Computed values

DFT-r2SCAN gives SmPtSn (P-62m) an electrons per atom (filled shells, Sn 5p) of 2.8 and a band centre from the Fermi level (filled shells, Sn 5p) of -3.20 eV.

DFT-r2SCAN gives YRuGa5 (P4/mmm) an electrons per atom (filled shells, Ga 4p) of 1.9 and a band centre from the Fermi level (filled shells, Ga 4p) of -3.44 eV.

DFT-r2SCAN predicts that Nb4InC3 (P63/mmc) has an electrons per atom (filled shells, C 2p) of 3.2 and a band centre from the Fermi level (filled shells, C 2p) of -4.70 eV.

r²SCAN+rVV10 predicts that Ba2GePo2S2 (P2_1/m) has an electrons per atom (filled shells, Ba 5p) of 6.0, a band centre from the valence band top (filled shells, Ba 5p) of -13.16 eV, an electrons per atom (filled shells, Ge 4s) of 1.3, a band centre from the valence band top (filled shells, Ge 4s) of -9.59 eV, an electrons per atom (filled shells, Ge 4p) of 2.4 and an electrons per atom (filled shells, Po 6p) of 4.7.

DFT-r2SCAN predicts that Pd4AlSn (Pnma) has an electrons per atom (filled shells, Sn 5p) of 2.6 and a band centre from the Fermi level (filled shells, Sn 5p) of -3.77 eV.

DFT-r2SCAN predicts that Cs4Nb3Si4O17 (C2/m) has an electrons per atom (filled shells, O 2p) of 5.1 and a band centre from the valence band top (filled shells, O 2p) of -5.90 eV.

DFT-r2SCAN predicts that Sr6CaY2Cu6Ga3O21 (Cc) has an electrons per atom (filled shells, Y 4d) of 1.2, a band centre from the Fermi level (filled shells, Y 4d) of -3.67 eV, an electrons per atom (filled shells, Cu 3d) of 9.2, a band centre from the Fermi level (filled shells, Cu 3d) of -2.65 eV, an electrons per atom (filled shells, Ga 4s) of 0.5 and a band centre from the Fermi level (filled shells, Ga 4s) of -5.74 eV.

DFT-r2SCAN gives Fe3RhAs4 (Pm) an electrons per atom (filled shells, As 4p) of 3.6 and a band centre from the Fermi level (filled shells, As 4p) of -4.46 eV.